According to r2SCAN, Ca3Th2HfP6 (C2/m) has an electric field gradient Vzz at Th of 6.63 ×10²¹ V/m², a (Vxx − Vyy)/Vzz at the Th site of 0.09, a Th quadrupolar coupling magnitude of 499 MHz, a highest Th NQR frequency of 149 MHz, an electric field gradient Vzz at Hf of -0.93 ×10²¹ V/m² and a (Vxx − Vyy)/Vzz at the Hf site of 0.54.
At the r2SCAN level, the (011) surface of TiIr2 (Immm) shows a specific surface energy of 2.1 J/m^2.